When LaCo2BP [Cmcm] is calculated with GGA-PBE, the total magnetic moment is 0.00 μB/formula unit.
We ran r²SCAN on Na3Sr3GaAs4 [P6_3mc] and found that its net moment per formula unit is 0.00 μB.
We ran r²SCAN on Ag8MnGa7O8SeS7 [P1] (remark: the magnetic order is undecided) and found that its total spin moment per formula unit is 4.00 μB.
When Li4Zn5Si3 [Amm2] is calculated with r2SCAN+rVV10, the net moment is 0.00 μB/formula unit.
When Co3O2F4 [C2/m] is calculated with r2SCAN+U, the net magnetic moment per f.u. is 1.00 μ_B.
We ran r²SCAN on Ti2TaNb [Cmcm] and found that its total spin moment is 2.06 μB per formula unit.
When Th3P4-type Nd3Te4 is calculated with HSEsol (remark: 4f moments left out), the magnetic moment is 0.00 μB/formula unit.
When Fe4Ni3Mn [Pmmm] is calculated with GGA-PBEsol (remark: doubtful; another spin order may be lower), the total magnetic moment per formula unit is 7.90 μB.